Pt5Rh in P4/mmm was studied in PBEsol+DMFT, where its Sommerfeld coefficient γ equals 29.988 mJ/(mol K²). FeNi2Te4 in C2/m (at 7.5 GPa) was studied in PBEsol+DMFT, where its Sommerfeld coefficient γ equals 18.060 mJ/(mol K²). Within PBEsol+DMFT, VMoNbS6 in Cm is found to have a Sommerfeld coefficient γ of 7.821 mJ/(mol K²). TiFeRhGe (titanium iron rhodium germanide) in F-43m (on the lattice of MnFeRhGe) was studied in PBEsol+DMFT, where its Sommerfeld coefficient γ equals 21.492 mJ/(mol K²). Within PBEsol+DMFT, TiRhCoGe (titanium rhodium cobalt germanide) in R3m (-0.8% biaxial strain in the (0001) plane) is found to have a Sommerfeld coefficient γ of 36.476 mJ/(mol K²). Within PBEsol+DMFT, Hf3RuC2N2 in R-3m is found to have a Sommerfeld coefficient γ of 6.672 mJ/(mol K²). Within PBEsol+DMFT, intermetallic Ta2CrRu in P4/mmm is found to have a Sommerfeld coefficient γ of 4.012 mJ/(mol K²). Within PBEsol+DMFT, Co2B (cobalt boride) in I4/mcm is found to have a Sommerfeld coefficient γ of 32.01 mJ/(mol K²). Measurements on Co2B (I4/mcm) find a Sommerfeld coefficient of 13.401 mJ/(mol K²). CoAuInSb (cobalt gold indium antimonide) in Pm (Pm order with 50% unlike pairs) was studied in PBEsol+DMFT, where its Sommerfeld coefficient γ equals 8.528 mJ/(mol K²). Within PBEsol+DMFT, Sc2TaRu3Si3 (scandium tantalum ruthenium silicide) in Amm2 is found to have a Sommerfeld coefficient γ of 7.587 mJ/(mol K²). Within PBEsol+DMFT, intermetallic TaMoCo5Ni in P4/mmm is found to have a Sommerfeld coefficient γ of 32.536 mJ/(mol K²). Within PBEsol+DMFT, Z-phase TaCrN (+1.5% biaxial strain in the (001) plane) is found to have a Sommerfeld coefficient γ of 2.988 mJ/(mol K²).